Within LDA, Mg2GeSiN4 [P21] is found to have a unit-cell volume of 175.5 Å³, a number of formula units Z of 2 and a volume per atom of 10.97 Å³. Within r2SCAN, La2Rh2In [P4/mbm] is found to have a unit-cell volume of 233.9 Å³ and a number of formula units Z of 2. Within r2SCAN+rVV10, SnGeClF3 [P213] is found to have a unit-cell volume (Z = 4) of 446.9 Å³. LaYIrO$_{5}$ [Cm, No. 8] was studied in r2SCAN, where its unit-cell volume (Z = 8) equals 871.0 Å³ and its volume per atom equals 13.61 Å³.